Simulation summary

Q: What does DFT (r2SCAN) give for tetragonal Zr<sub>3</sub>Sn in I-4?
A: The mean energy of a set of vacancies is 2.39 eV.

Task: estimate the DFT (LDA) result for orthorhombic TaPdPt<sub>2</sub> in Pmmn.
Answer: mean energy of a set of vacancies 2.05 eV